Calculated properties

Crystal	Symmetry	System	Method	Result
AlB2GaN4	Cm	biaxial ε∥ = -0.8%, (100) plane	PBEsol on HSE06 bands + spin-orbit coupling	electron mobility at 300 K (mean over directions) 65.42 cm²/(V s); electron mobility at 300 K (in the strained plane, on average) 81.34 cm²/(V s); electron mobility at 300 K (normal to the strained plane) 33.59 cm²/(V s); hole mobility at 300 K (mean over directions) 74.98 cm²/(V s); hole mobility at 300 K (in the strained plane, on average) 97.11 cm²/(V s); hole mobility at 300 K (normal to the strained plane) 30.74 cm²/(V s)
Be2KLiP2	P-3m1	-	PBEsol on HSE06 bands + spin-orbit coupling	electron mobility at 300 K (mean over directions) 37.81 cm²/(V s); electron mobility at 300 K (in the basal plane) 43.63 cm²/(V s); electron mobility at 300 K (along c) 26.18 cm²/(V s); hole mobility at 300 K (mean over directions) 43.70 cm²/(V s); hole mobility at 300 K (in the basal plane) 64.21 cm²/(V s); hole mobility at 300 K (along c) 2.665 cm²/(V s)
GaInN3Sc	P3m1	uniaxially strained by +1.5% along [0001]	PBEsol on HSE06 bands + spin-orbit coupling	electron mobility at 300 K (mean over directions) 288.8 cm²/(V s); electron mobility at 300 K (along the stress) 319.1 cm²/(V s); electron mobility at 300 K (across the stress, on average) 273.6 cm²/(V s); hole mobility at 300 K (mean over directions) 61.80 cm²/(V s); hole mobility at 300 K (along the stress) 32.04 cm²/(V s); hole mobility at 300 K (across the stress, on average) 76.69 cm²/(V s)